Simulation summary

TiNb2MoO6 in R3, no. 146, constrained to the TiV2MoO6 lattice by PBEsol+DMFT => Sommerfeld coefficient γ 34.13 mJ/(mol K²)
LaNiBN in P4/nmm by PBEsol+DMFT => Sommerfeld coefficient γ 4.456 mJ/(mol K²)
rocksalt titanium monocarbide (TiC) in Fm-3m, no. 225 by PBEsol+DMFT => Sommerfeld coefficient γ 0.666 mJ/(mol K²); vs experimental value: Sommerfeld coefficient = 0.51 mJ/(mol K²) (B1 (NaCl type))
Ti5Mo3 in P4/mmm, -2.25% uniaxial strain along [001] by PBEsol+DMFT => Sommerfeld coefficient γ 35.472 mJ/(mol K²)
ordered Ta0.5Nb0.5 in Cmme, no. 67 by PBEsol+DMFT => Sommerfeld coefficient γ 3.554 mJ/(mol K²); vs experimental value: Ta0.5Nb0.5 (alloy, Im-3m): Sommerfeld coefficient = 6.53 mJ/(mol K²)
NbFePt2 in P4/mmm, no. 123 by PBEsol+DMFT => Sommerfeld coefficient γ 20.320 mJ/(mol K²)
Co2RuNiCu3 in Fmm2, no. 42 by PBEsol+DMFT => Sommerfeld coefficient γ 73.78 mJ/(mol K²)
Fe3CoSi4 in R3, +2.4% biaxial strain in the (0001) plane by PBEsol+DMFT => Sommerfeld coefficient γ 44.264 mJ/(mol K²)
VCo2Ge in I4/mmm, no. 139 by PBEsol+DMFT => Sommerfeld coefficient γ 40.76 mJ/(mol K²)
Rh2Sb in Pnma, no. 62 by PBEsol+DMFT => Sommerfeld coefficient γ 5.106 mJ/(mol K²)
Ta2NbW2Si4 in C2/m, no. 12 by PBEsol+DMFT => Sommerfeld coefficient γ 10.152 mJ/(mol K²)
Mo3Si4C7 in R3m, at 7.5 GPa by PBEsol+DMFT => Sommerfeld coefficient γ 11.76 mJ/(mol K²)
TiWMoAl in F-43m, no. 216, (110) slab, slab thickness = 4.4 Å by PBEsol+DMFT => Sommerfeld coefficient γ 16.200 mJ/(mol K²)
Ni5Au in P4/mmm, no. 123 by PBEsol+DMFT => Sommerfeld coefficient γ 129.36 mJ/(mol K²)
HfRuIrIn in F-43m by PBEsol+DMFT => Sommerfeld coefficient γ 1.028 mJ/(mol K²)
Ta2Mo5 in C2/m, no. 12 by PBEsol+DMFT => Sommerfeld coefficient γ 9.058 mJ/(mol K²)
SrRu2Ge2 in Fddd, (001) surface, 9.7 Å film by PBEsol+DMFT => Sommerfeld coefficient γ 5.350 mJ/(mol K²)
CaTiZnGa in F-43m by PBEsol+DMFT => Sommerfeld coefficient γ 19.660 mJ/(mol K²)
CoCu2 in P-62m, no. 189, constrained to the CoAl2 lattice by PBEsol+DMFT => Sommerfeld coefficient γ 45.27 mJ/(mol K²)
FeGaAl in I4mm, no. 107 by PBEsol+DMFT => Sommerfeld coefficient γ 1.350 mJ/(mol K²)
NbRe2S3Se3 in P3m1, no. 156 by PBEsol+DMFT => Sommerfeld coefficient γ 20.412 mJ/(mol K²)
CuBiTiS4 in Imma, no. 74 by PBEsol+DMFT => Sommerfeld coefficient γ 0.952 mJ/(mol K²)
Hf4Ru3Co in Pmmm, no. 47, constrained to the Hf4Fe3Co lattice by PBEsol+DMFT => Sommerfeld coefficient γ 13.176 mJ/(mol K²)
Hf3Ti2In in Cmmm by PBEsol+DMFT => Sommerfeld coefficient γ 19.128 mJ/(mol K²)